Computed values

| formula | case | theory | calculated smallest direct gap [eV] | experiment |
|---|---|---|---|---|
| B4 ZnO | pressurized to 2.5 GPa | HSE06@PBE | 2.615 | ZnO (P63mc) at ambient pressure: band gap = 3.2 eV (bulk) |